Calculated properties

Task: estimate the r²SCAN result for Sr3Zn3Ga (C2/m).
Answer: cell volume V 775.6 Å³ and number of formula units Z 4

Task: estimate the r²SCAN result for La2Zr3Zn2 (No. 160).
Answer: unit cell volume (hexagonal axes) 520.6 Å³ and number of atoms in the cell 21

Q: What does MACE-MPA-0 (machine-learned potential) give for TaNi2Ag (P4/mmm)?
A: The cell volume (Z = 1) is 58.31 Å³.

Q: What does r²SCAN give for AgCu(SeO3)2 (No. 14)?
A: The unit cell volume (Z = 2) is 253.0 Å³ and the volume per atom is 12.65 Å³.

Task: estimate the EAM (force field) result for PdPt5 (No. 12).
Answer: unit cell volume (Z = 2) 179.5 Å³ and volume per atom 14.96 Å³

Task: estimate the r²SCAN result for Ag5Al4 (No. 12).
Answer: unit cell volume (Z = 2) 295.6 Å³

Task: estimate the GGA-PBEsol result for AuCdAs (P3m1).
Answer: unit-cell volume 62.28 Å³ and number of formula units Z 1

Q: What does r2SCAN+rVV10 give for Fr2KLaBr6 (No. 225)?
A: The unit cell volume (40 atoms) is 1700 Å³.